First-principles data

With PBE+D3(BJ), we obtain for Ga2NP (Amm2, No. 38) a volume of the conventional unit cell of 130.6 Å³, a number of formula units Z of 2 and a volume per atom of 16.33 Å³.